Calculated properties

Formula	Symmetry	System	Method	Remark	Result
cubic Zn8TeSe7	F-43m	-	r2SCAN	-	calculated density 5.33 g/cm3; E_hull (compound itself excluded from the hull) 13 meV/atom; cohesive energy (E_coh) 2.79 eV per atom
Rb2CdGeSe4	I-4	I-4 order with 33% unlike pairs	r2SCAN	-	ΔE relative to the I-4 ordered structure (100% unlike pairs) 100.9 meV/atom
rhombohedral Zr2Co3Ge2	R3m	-	r2SCAN	-	intraband plasma frequency 1.79 eV; rms electron group velocity at E_F 1.74 ×10⁵ m/s; ρ_0 × λ 28.1 ×10⁻¹⁶ Ω m²; smallest principal plasma frequency 1.66 eV; ω_p,max 1.85 eV; figure of merit ρλ along the optimal transport axis 26.4 ×10⁻¹⁶ Ω m²
monoclinic Ag2CdSiTe2Se2	C2	-	r2SCAN+rVV10	-	C44 19.5 GPa; C55 12.9 GPa; C66 18.8 GPa; C15 -2.1 GPa; C25 1.6 GPa; C35 6.8 GPa
monoclinic ScPuCl6	C2/m	-	r2SCAN+rVV10 shifted to the HSE06 gap	-	static index of refraction (electronic only) 1.78; high-frequency dielectric constant ε_∞ 3.16; refractive index at a wavelength of 589 nm 1.81; double refraction at long wavelengths 0.088; optical anisotropy Δn (589 nm) 0.098; Abbe number 39
tetragonal Ca2AgIn	P4/mmm	-	r2SCAN	-	color coordinate L* 74; CIELAB a* (+ red, − green) 8; b* (CIELAB color) -3; chroma C* 9
trigonal BaMg5As4	P-3m1	Ba self-interstitial	HSE06	further charges may be stable	(2+/1+) double donor level above the valence band 1.32 eV; (2+/1+) double donor level below the conduction band 0.06 eV; (1+/0) donor level above the valence band 1.37 eV; (1+/0) donor level below the conduction band 0.02 eV
PtCoO2 on H-terminated diamond(001)	-	-	r2SCAN	-	interfacial energy γ -0.26 J/m²